Q: What does r²SCAN give for LaYCo (Immm, no. 71) (P = 8 GPa)?
A: The longest Co bond length in the first coordination shell is 2.782 Å and the volumetric change is -13.48 %.